HSE06 predicts that Fr<sub>2</sub>NiH<sub>3</sub>F (space group Fmm2) has an energy of mixing from Fr2NiH4 and Fr2NiF4 in the I4/mmm structure of -10.06 meV/atom.